Formula & Symmetry & System & Theory & Result \\
\hline
YIn2GaN4 & Pmm2 & - & PBEsol & lowest q = 0 optical phonon frequency ν_opt (minus sign if imaginary) 91.24 cm-1 \\
tetragonal AuSn2In & No. 119 & on the lattice of AuAg2In & PBEsol & lowest q = 0 optical phonon frequency ν_opt (minus sign if imaginary) 87.60 cm-1 \\
trigonal Mg2HgZn5Se8 & No. 156 & - & r²SCAN & lowest q = 0 optical phonon frequency ν_opt (minus sign if imaginary) 17.57 cm-1 \\
trigonal CsGaCdBr6 & No. 149 & on the lattice of CsScCdBr6 & MACE-MPA-0 (machine-learned potential) & lowest q = 0 optical phonon frequency ν_opt (minus sign if imaginary) 22.26 cm-1 \\
rhombohedral In5N2PAs2 & No. 160 & +1.6% biaxial strain in the (0001) plane & PET-OMAD-S (machine-learned potential) & lowest q = 0 optical phonon frequency ν_opt (minus sign if imaginary) 31.72 cm-1 \\
In2SnGeSe4 & P2/m & - & r²SCAN & lowest q = 0 optical phonon frequency ν_opt (minus sign if imaginary) 14.69 cm-1 \\
BaMgCO3F2 & P63/m & - & r²SCAN+D4 & lowest q = 0 optical phonon frequency ν_opt (minus sign if imaginary) 74.96 cm-1; average high-frequency dielectric constant 2.605; directionally averaged long-wavelength refractive index 1.614; Δn (n_e − n_o) -0.094 \\
orthorhombic ReMoB2 & No. 38 & on the lattice of ReCrB2 & PET-OMat-S (machine-learned potential) & lowest q = 0 optical phonon frequency ν_opt (minus sign if imaginary) 208.1 cm-1 \\